Formula  Symmetry  Method  μ_h,ab (300 K) [cm²/Vs]  Hole mobility μ_h along [001] at 300 K [cm²/Vs]  Average hole drift mobility in the plane of strain at 300 K [cm²/Vs]  Component of the hole mobility tensor normal to the strained plane at 300 K [cm²/Vs]
ordered ZnS0.5Se0.5  P-4m2, No. 115  PBEsol on HSE06 bands with spin–orbit coupling  77.80  55.80  77.80  55.80